DFT results

r²SCAN with spin–orbit coupling predicts that YCuSc4S8 (space group R3m) has a spin splitting ΔEVB of 0.00 meV, a valence-band spin-splitting constant of 0.08 eV Å and a spin-orbit-induced spin splitting in the conduction band of 0.00 meV. r²SCAN+rVV10 predicts that Cs2AgHgBr5 (space group Cmc21) has an EFG tensor eigenvalue Vzz for Ag of 6.71 ×10²¹ V/m² and a silver electric field gradient (EFG) asymmetry parameter of 0.90. r²SCAN gives Fe2Pd3CuAl6(123) (space group Immm) a surface formation energy of 1.53 J/m^2. r²SCAN+rVV10 predicts that amorphous Si52Al28P20 oxide (remark: a learned potential made the glass) has a dens. of 2.32 g/cc. r²SCAN with HSE06 band edges predicts that N vacancy in MgSnN2 (space group I-42d) has a transition level ε(1+/2+) measured from the VBM of 0.25 eV, a transition level ε(1+/2+) measured down from the CBM of 1.92 eV, a transition level ε(0/1+) measured from the VBM of 2.15 eV and a transition level ε(0/1+) measured down from the CBM of 0.03 eV. r²SCAN gives NbCuGeSi (space group P4/nmm) a number of 4p electrons per germanium atom in filled states of 2.6, an occupied Ge 4p band centre relative to EF of -4.60 eV, a number of 3p electrons per silicon atom in filled states of 3.0 and an occupied Si 3p band centre relative to EF of -4.16 eV. r²SCAN predicts that Zr2RuGa8 (space group P4/mmm) has a worst-axis ρ0λ of 17.7 ×10⁻¹⁶ Ω m². r²SCAN+D3(BJ) gives Bi3InS6 (space group R-3m) (ordered R-3m structure with 17% unlike-atom pairs) an average volume per atom of 25.1 Å^3/atom.